DFT results

NpSr₂O₄ (Pbam, orthorhombic) by r²SCAN+U => nearest neighbours (Np–O) 2.19 Å, nearest neighbours (Sr–O) 2.49 Å
Ga₃CuSc₂ (Fmmm, orthorhombic) by r²SCAN => nearest neighbours (Cu–Ga) 2.40 Å, nearest neighbours (Sc–Ga) 2.92 Å
Zn₅Co₆Ge (P2/m, monoclinic) by r²SCAN => nearest neighbours (Co–Ge) 2.52 Å, nearest neighbours (Co–Zn) 2.53 Å
Cs₃HIF (P2₁/m, monoclinic) by r²SCAN+rVV10 => nearest neighbours (Cs–F) 2.74 Å, nearest neighbours (Cs–H) 3.01 Å, nearest neighbours (Cs–I) 3.83 Å
Ce2SiCl2 (R-3m) by r²SCAN+rVV10 => nearest neighbours (Ce–Cl) 2.92 Å, nearest neighbours (Ce–Si) 3.00 Å
Ba2LaBiO6 (Fm-3m) by r²SCAN => nearest neighbours (Bi–O) 2.09 Å, nearest neighbours (La–O) 2.33 Å, nearest neighbours (Ba–O) 3.13 Å
Ac₃YK₄O₈ (R-3m, rhombohedral) by r²SCAN => nearest neighbours (Y–O) 2.37 Å, nearest neighbours (Ac–O) 2.51 Å, nearest neighbours (K–O) 2.85 Å
Fr₂NaCmBr₆ (Fm-3m, cubic) by r²SCAN+rVV10 => nearest neighbours (Cm–Br) 2.83 Å, nearest neighbours (Na–Br) 2.85 Å, nearest neighbours (Fr–Br) 4.02 Å
ordered RbZnAs₀.₅P₀.₅ (P-6m2, hexagonal) by r²SCAN+rVV10 => nearest neighbours (Zn–As) 2.39 Å, nearest neighbours (Zn–P) 2.39 Å, nearest neighbours (Rb–Zn) 3.58 Å
MnRb₂F₆ (P6₃mc, hexagonal) by r²SCAN+U => nearest neighbours (Mn–F) 1.81 Å, nearest neighbours (Rb–F) 2.93 Å
GeCl2·2H2O (P21/c) by r²SCAN+rVV10 => nearest neighbours (O–H) 0.97 Å, nearest neighbours (Ge–O) 2.12 Å, nearest neighbours (Ge–Cl) 2.31 Å
MgCa₂Sb₂ (P2₁/c, monoclinic) by r²SCAN+rVV10 => nearest neighbours (Mg–Sb) 2.76 Å, nearest neighbours (Ca–Sb) 3.14 Å
Pt₅Zr (Cmmm, orthorhombic) by r²SCAN => nearest neighbours (Zr–Pt) 2.78 Å, nearest neighbours (Pt–Pt) 2.80 Å
CdTe (Pmmn, orthorhombic) by r²SCAN+rVV10 => nearest neighbours (Cd–Te) 2.79 Å
TcY₂Ba₃O₉ (P-3m1, trigonal) by r²SCAN => nearest neighbours (Tc–O) 1.92 Å, nearest neighbours (Y–O) 2.15 Å, nearest neighbours (Ba–O) 2.90 Å
Ag₂BaGeTeSe₃ (P1, triclinic) by r²SCAN+rVV10 => nearest neighbours (Ge–Se) 2.36 Å, nearest neighbours (Ag–Se) 2.57 Å, nearest neighbours (Ge–Te) 2.58 Å, nearest neighbours (Ba–Se) 3.39 Å
CrFe4Ga (Imma) by r²SCAN => nearest neighbours (Fe–Fe) 2.44 Å, nearest neighbours (Cr–Fe) 2.51 Å, nearest neighbours (Fe–Ga) 2.54 Å
C₁₂H₁₄N₂S₆ (P-1, triclinic) by r²SCAN+rVV10 => nearest neighbours (C–H) 1.09 Å, nearest neighbours (C–N) 1.37 Å, nearest neighbours (C–C) 1.38 Å, nearest neighbours (C–S) 1.64 Å
HgNa₂CsF₆ (C2/m, monoclinic) by r²SCAN => nearest neighbours (Hg–F) 2.09 Å, nearest neighbours (Na–F) 2.23 Å, nearest neighbours (Cs–F) 2.97 Å
Al₂Fe₉V (P4/mmm, tetragonal) by r²SCAN => nearest neighbours (Fe–Al) 2.52 Å, nearest neighbours (Fe–Fe) 2.52 Å, nearest neighbours (V–Fe) 2.52 Å
Rh₂RuNi₂ (P-3m1, trigonal) by r²SCAN => nearest neighbours (Ni–Ni) 2.46 Å, nearest neighbours (Ni–Rh) 2.60 Å, nearest neighbours (Ru–Ru) 2.64 Å
Sc6CoSn2 (P-62m) by r²SCAN => nearest neighbours (Sc–Co) 2.60 Å, nearest neighbours (Sc–Sn) 3.05 Å
Sn₂Ru₂La₂N (C2/m, monoclinic) by r²SCAN => nearest neighbours (Ru–N) 1.87 Å, nearest neighbours (Ru–Sn) 2.66 Å, nearest neighbours (La–N) 2.77 Å
Ca3AlN3 (P21/c) by r²SCAN => nearest neighbours (Al–N) 1.88 Å, nearest neighbours (Ca–N) 2.29 Å